| crystal | symmetry | system | theory | remark | result |
|---|---|---|---|---|---|
| KNa$_{2}$AuO$_{2}$ | Pnnm, no. 58 | 300 K | r2SCAN | - | lattice thermal conductivity (a) 2.4 W/(m K); lattice thermal conductivity (b) 2.0 W/(m K); lattice thermal conductivity (c) 2.4 W/(m K) |
| PdS$_{2}$ | C2/m, no. 12 | 600 K | r2SCAN+rVV10 | - | lattice thermal conductivity 7.3 W/(m K); isotopically pure lattice thermal conductivity 7.4 W/(m K); lattice thermal conductivity in 100 nm grains 5.8 W/(m K); lattice thermal diffusivity 3.4 mm²/s; isochoric heat capacity 2.13 MJ/(m³ K); heat capacity weighted anharmonic linewidth percent of frequency 2.5 |
| B19 MoRh | - | 300 K | r2SCAN | metallic, and in good metals electrons carry most of the heat; the lattice part leaves out scattering by electrons, so may be too high | lattice thermal conductivity 23 W/(m K); isotopically pure lattice thermal conductivity 28 W/(m K); lattice thermal conductivity in 100 nm grains 16 W/(m K); lattice thermal diffusivity 8.4 mm²/s; isochoric heat capacity 2.69 MJ/(m³ K); heat capacity weighted anharmonic linewidth percent of frequency 0.39 |
| FeIn$_{2}$TeSe$_{3}$ | P1, no. 1 | 600 K | r2SCAN+rVV10 | - | lattice thermal conductivity (a) 1.4 W/(m K); lattice thermal conductivity (b) 1.4 W/(m K); lattice thermal conductivity (c) 1.8 W/(m K) |
| BaAgAuGeSe4 | C2 | at 300 K | r2SCAN+rVV10 | - | lattice thermal conductivity (a) 0.68 W/(m K); lattice thermal conductivity (b) 0.64 W/(m K); lattice thermal conductivity (c) 0.93 W/(m K) |
| Bi$_{2}$NiO$_{6}$ | P4$_{2}$/mnm, no. 136 | 300 K | r2SCAN+U | - | lattice thermal conductivity (a) 11 W/(m K); lattice thermal conductivity (b) 11 W/(m K); lattice thermal conductivity (c) 11 W/(m K) |
| Ag2Ga2GeO6 | C2/m | at 600 K | r2SCAN | - | lattice thermal conductivity 7.7 W/(m K); isotopically pure lattice thermal conductivity 7.8 W/(m K); lattice thermal conductivity in 100 nm grains 5.4 W/(m K); lattice thermal diffusivity 2.5 mm²/s; isochoric heat capacity 3.04 MJ/(m³ K); heat capacity weighted anharmonic linewidth percent of frequency 4.2 |
| In$_{2}$Ga$_{3}$As$_{3}$S$_{3}$ | Pmm2, no. 25 | 300 K | r2SCAN+rVV10 | - | lattice thermal conductivity 4.9 W/(m K); isotopically pure lattice thermal conductivity 4.9 W/(m K); lattice thermal conductivity in 100 nm grains 3.1 W/(m K); lattice thermal diffusivity 3.1 mm²/s; isochoric heat capacity 1.56 MJ/(m³ K); heat capacity weighted anharmonic linewidth percent of frequency 1.9 |
| CaBi(BO$_{3}$)$_{2}$ | R-3, no. 148 | 300 K | r2SCAN | - | lattice thermal conductivity 3.7 W/(m K); isotopically pure lattice thermal conductivity 3.8 W/(m K); lattice thermal conductivity in 100 nm grains 2.8 W/(m K); lattice thermal diffusivity 1.6 mm²/s; isochoric heat capacity 2.30 MJ/(m³ K); heat capacity weighted anharmonic linewidth percent of frequency 2.2 |
| Fe6Ge5 | C2/m | at 600 K | r2SCAN | metallic, and in good metals electrons carry most of the heat; the lattice part leaves out scattering by electrons, so may be too high | lattice thermal conductivity 1.6 W/(m K); isotopically pure lattice thermal conductivity 1.6 W/(m K); lattice thermal conductivity in 100 nm grains 1.5 W/(m K); lattice thermal diffusivity 0.53 mm²/s; isochoric heat capacity 3.09 MJ/(m³ K); heat capacity weighted anharmonic linewidth percent of frequency 4.8 |
| Ca$_{3}$Al$_{2}$O$_{6}$ | I4/mmm, no. 139 | 300 K | r2SCAN | - | lattice thermal conductivity (a) 8.4 W/(m K); lattice thermal conductivity (b) 8.4 W/(m K); lattice thermal conductivity (c) 4.6 W/(m K) |
| MnP$_{2}$O$_{7}$ | P2$_{1}$, no. 4 | 300 K | r2SCAN+U | - | lattice thermal conductivity (a) 6.9 W/(m K); lattice thermal conductivity (b) 3.9 W/(m K); lattice thermal conductivity (c) 5.6 W/(m K) |